Computed values

compound	space group	method	result
ZnBaO2	Cmcm	PBEsol+D3(BJ)	volume of the unit cell 239.5 Å³; number of atoms in the cell 16
Ag2PbSe2	P-3m1	vdW-DF2	volume of the unit cell 140.5 Å³; number of atoms in the cell 5
FeCoPdNi	P2/m	CHGNet 0.3.0 (machine-learned potential)	volume of the unit cell 49.05 Å³; number of formula units Z 1
SnBiCu6	P-6m2	DFT (r2SCAN)	volume of the unit cell (8 atoms) 119.8 Å³; volume per atom 14.98 Å³
Pd3BaGe2	P6/mmm	DFT (PBEsol)	volume of the unit cell 115.2 Å³; number of formula units Z 1
ordered Sn0.5Si0.5S2	C2/m	r2SCAN+rVV10	volume of the unit cell 541.4 Å³; number of atoms in the cell 24
CuAg4Si	P4/mmm	HISS	volume of the unit cell (6 atoms) 111.4 Å³
Ba2H2BrI	P4mm	PBEsol+D3(BJ)	volume of the unit cell 148.5 Å³; number of atoms in the cell 6
rock-salt LaO	Fm-3m	DFT (PBE)	volume of the unit cell (Z = 4) 137.6 Å³; volume per atom 17.20 Å³
silver subfluoride (Ag2F)	P-3m1	DFT (r2SCAN)	volume of the unit cell (Z = 1) 44.46 Å³
Sn5PtK4Ge4	I4mm	r2SCAN+rVV10	volume of the unit cell 950.3 Å³; number of formula units Z 2
Ru2MoNb3	Cmmm	PET-OMat-S (machine-learned potential)	volume of the unit cell (12 atoms) 196.2 Å³; volume per atom 16.35 Å³
HgAg2SiO4	I-4	DFT (LDA)	volume of the unit cell 203.4 Å³; number of atoms in the cell 16
AlLuCO	R-3m	DFT (r2SCAN)	volume of the unit cell (hexagonal axes, Z = 6) 304.6 Å³
Ag2CuAl6	Immm	hybrid DFT (HSE06)	volume of the unit cell (18 atoms) 318.2 Å³
NiTi2Si	P4/mmm	DFT (PBEsol)	volume of the unit cell 53.44 Å³; number of atoms in the cell 4